Calculated properties

Task: estimate the PET-OMat-S (machine-learned potential) result for intermetallic NiAgCu₂In₂ (P3m1, #156).
Answer: C44 24.47 GPa, Poisson's ratio νH in the Hill approximation 0.370, polycrystalline longitudinal elastic wave velocity vl 3.892 km s⁻¹, transverse sound velocity vt of the polycrystalline aggregate 1.769 km s⁻¹ and Debye temperature from elastic constants 236.8 K

Task: estimate the SevenNet-0+D3(BJ) (machine-learned potential) result for ScSiTe₃ (R-3, #148).
Answer: C44 7.24 GPa and Poisson's ratio νH in the Hill approximation 0.337

Task: estimate the DFT (LDA) result for intermetallic AgPdSn (F-43m, #216) (at the lattice parameters of AgAuSn).
Answer: C44 12.44 GPa, Poisson's ratio νH in the Hill approximation 0.427, polycrystalline longitudinal elastic wave velocity vl 3.216 km s⁻¹, transverse sound velocity vt of the polycrystalline aggregate 1.149 km s⁻¹ and Debye temperature from elastic constants 140.1 K

Task: estimate the MACE-MPA-0 (machine-learned potential) result for CrFeCo2 (I-4m2).
Answer: C44 137.7 GPa, Poisson's ratio νH in the Hill approximation 0.290, polycrystalline longitudinal elastic wave velocity vl 5.718 km s⁻¹, transverse sound velocity vt of the polycrystalline aggregate 3.109 km s⁻¹ and Debye temperature from elastic constants 465.4 K

Task: estimate the PET-OMAD-S (machine-learned potential) result for intermetallic YTiZrIr₂ (I-4m2, #119).
Answer: C44 21.45 GPa, Poisson's ratio νH in the Hill approximation 0.401, polycrystalline longitudinal elastic wave velocity vl 4.210 km s⁻¹, transverse sound velocity vt of the polycrystalline aggregate 1.710 km s⁻¹ and Debye temperature from elastic constants 211.7 K

Q: What does MACE-MPA-0 (machine-learned potential) give for Rb2AgAuTe2 (P-6m2)?
A: The C44 is 8.75 GPa, the Poisson's ratio νH in the Hill approximation is 0.272, the polycrystalline longitudinal elastic wave velocity vl is 2.718 km s⁻¹, the transverse sound velocity vt of the polycrystalline aggregate is 1.521 km s⁻¹ and the Debye temperature from elastic constants is 153.0 K.

Q: What does PET-MAD-S 1.6 (machine-learned potential) give for VHfCN (R3m)?
A: The C44 is 184.0 GPa, the Poisson's ratio νH in the Hill approximation is 0.237, the polycrystalline longitudinal elastic wave velocity vl is 6.787 km s⁻¹, the transverse sound velocity vt of the polycrystalline aggregate is 3.983 km s⁻¹ and the Debye temperature from elastic constants is 602.0 K.

Q: What does PET-OMAD-S (machine-learned potential) give for Ag₂GeTe₄Zn (I-4, #82)?
A: The C44 is 22.53 GPa, the Poisson's ratio νH in the Hill approximation is 0.343, the polycrystalline longitudinal elastic wave velocity vl is 3.373 km s⁻¹, the transverse sound velocity vt of the polycrystalline aggregate is 1.650 km s⁻¹ and the Debye temperature from elastic constants is 178.0 K.

Task: estimate the PET-MAD-S 1.6 (machine-learned potential) result for BaH₃Ra₂Sc₃Si₃ (R3, #146).
Answer: C44 23.51 GPa, Poisson's ratio νH in the Hill approximation 0.299, polycrystalline longitudinal elastic wave velocity vl 3.740 km s⁻¹, transverse sound velocity vt of the polycrystalline aggregate 2.002 km s⁻¹ and Debye temperature from elastic constants 225.4 K

Task: estimate the PET-OMat-S (machine-learned potential) result for V2Pt3 (I4/mmm).
Answer: C44 104.0 GPa, Poisson's ratio νH in the Hill approximation 0.295, polycrystalline longitudinal elastic wave velocity vl 4.802 km s⁻¹, transverse sound velocity vt of the polycrystalline aggregate 2.590 km s⁻¹ and Debye temperature from elastic constants 352.7 K

Q: What does PET-OMAD-S (machine-learned potential) give for Hf₅Sb₄ (hafnium antimonide) (I4/m, #87)?
A: The C44 is 45.25 GPa, the Poisson's ratio νH in the Hill approximation is 0.280, the polycrystalline longitudinal elastic wave velocity vl is 2.978 km s⁻¹, the transverse sound velocity vt of the polycrystalline aggregate is 1.647 km s⁻¹ and the Debye temperature from elastic constants is 189.4 K.

Task: estimate the MACE-MPA-0 (machine-learned potential) result for Be₂CdZnSe₄ (beryllium cadmium zinc selenide) (P3m1, #156).
Answer: C44 19.20 GPa, Poisson's ratio νH in the Hill approximation 0.323, polycrystalline longitudinal elastic wave velocity vl 4.463 km s⁻¹, transverse sound velocity vt of the polycrystalline aggregate 2.280 km s⁻¹ and Debye temperature from elastic constants 271.6 K

Q: What does MACE-MPA-0 (machine-learned potential) give for intermetallic Co₃RhNi₂ (P3m1, #156)?
A: The C44 is 94.24 GPa, the Poisson's ratio νH in the Hill approximation is 0.279, the polycrystalline longitudinal elastic wave velocity vl is 6.086 km s⁻¹, the transverse sound velocity vt of the polycrystalline aggregate is 3.370 km s⁻¹ and the Debye temperature from elastic constants is 492.3 K.

Task: estimate the PET-OMAD-S (machine-learned potential) result for intermetallic Sc₃Pd₂Ga₄ (P-6, #174).
Answer: C44 71.79 GPa, Poisson's ratio νH in the Hill approximation 0.316, polycrystalline longitudinal elastic wave velocity vl 4.793 km s⁻¹, transverse sound velocity vt of the polycrystalline aggregate 2.486 km s⁻¹ and Debye temperature from elastic constants 322.1 K

Q: What does PET-OMat-S (machine-learned potential) give for Ga₃InP₃Sb (P3m1, #156)?
A: The C44 is 26.94 GPa, the Poisson's ratio νH in the Hill approximation is 0.263, the Vickers hardness HV from an empirical formula is 4.969 GPa, the polycrystalline longitudinal elastic wave velocity vl is 4.729 km s⁻¹, the transverse sound velocity vt of the polycrystalline aggregate is 2.682 km s⁻¹ and the Debye temperature from elastic constants is 305.9 K.

Task: estimate the DFT-PBEsol result for intermetallic NbCo₂Cu (Fm-3m, #225).
Answer: C44 133.5 GPa and Poisson's ratio νH in the Hill approximation 0.386